orthorhombic Sc3Ir [Pnma]
functional: r2SCAN
elongation of the equilibrium shape: 1.04
flatness of the equilibrium shape: 1.011
share of the equilibrium shape on its main form of face: 19 %
mean surface energy of the equilibrium shape: 1.42 J/m²
formation energy of a 5 nm particle: -0.429 eV per atom
sphericity of the equilibrium shape: 0.97